DFT results

compound; symmetry; functional; result
TiIr2In; P4/mmm; MACE-MPA-0 (machine-learned potential); volume of the conventional unit cell (4 atoms) 65.30 Å³
CaCuN; Pnma, #62; r²SCAN; unit cell volume (12 atoms) 175.6 Å³
anhydrous calcium sulfate; I-42m, #121; HSE; volume of the unit cell (Z = 2) 152.8 Å³
SnSi3Ge4; P3m1, #156; GFN1-xTB (tight binding); "volume of the conventional unit cell 192.9 Å³; number of formula units Z 1"
ZrTa2Ga; Cmcm, #63; r²SCAN; unit cell volume (Z = 4) 300.2 Å³
ThPt2B2C; I4/mmm, #139; PET-MAD-S 1.6 (machine-learned potential); volume of the conventional unit cell (Z = 2) 156.5 Å³
LaVI5O16; P2_1/c, #14; r2SCAN+D3; "cell volume V 1397 Å³; number of formula units Z 4; volume per atom 15.19 Å³"
LiPt; P-6m2; GGA-PBEsol; "unit cell volume 27.24 Å³; number of formula units Z 1"
MnIrGe2; P2_1, #4; r²SCAN; "unit cell volume 116.8 Å³; number of formula units Z 2"
Rh3CoGa4; P4/mmm, #123; r²SCAN; "volume of the unit cell 104.9 Å³; number of formula units Z 1; volume per atom 13.12 Å³"
ScInAl2Zn2O8; Pm; WC; "unit cell volume 155.3 Å³; number of formula units Z 1"
θ-Al2Cu; -; EAM (force field); "cell volume (12 atoms) 176.6 Å³; volume per atom 14.72 Å³"
silicon monophosphide; R3m, #160; r2SCAN+rVV10; unit cell volume (hexagonal axes, 12 atoms) 246.8 Å³
LaSnSbO6; P312, #149; r²SCAN; unit cell volume (9 atoms) 128.7 Å³
Rb5Li6B11O22; C2; vdW-DF2; "unit cell volume 1138 Å³; number of atoms in the cell 88"
Zn2SeO; P-4m2; HSE; "cell volume 133.1 Å³; number of formula units Z 2"